Calculated properties

At the PBEsol level, villiaumite (NaF) shows a cell volume V (8 atoms) of 100.3 Å³.
At the r²SCAN+D3(BJ)-ATM level, CsKCd₂P₂ in C2/m, No. 12 shows a conventional cell volume of 355.5 Å³, a number of formula units Z of 2 and a volume per atom of 29.62 Å³.
At the r2SCAN level, B-Ta₂O₅ in C2/c, No. 15 shows a volume of the conventional unit cell of 336.8 Å³ and a number of atoms in the cell of 28.
At the r2SCAN level, AgCd₂GaO₄ in I-42m, No. 121 shows a volume of the unit cell (Z = 2) of 237.1 Å³ and a volume per atom of 14.82 Å³.
At the vdW-DF3-opt2 level, Ge2SbTe2 in R-3m shows a unit cell volume (hexagonal axes) of 848.4 Å³, a number of formula units Z of 6 and a volume per atom of 28.28 Å³.
At the r2SCAN level, Cu₂Ge in P-62m, No. 189 shows a volume of the unit cell (Z = 3) of 118.3 Å³.
At the r2SCAN level, Sc₂In₃Al in Cmmm, No. 65 shows a unit cell volume of 256.4 Å³ and a number of formula units Z of 2.
At the r2SCAN level, TlTmO₂ in R-3m, No. 166 shows a volume of the conventional unit cell (hexagonal axes) of 194.9 Å³, a number of atoms in the cell of 12 and a volume per atom of 16.24 Å³.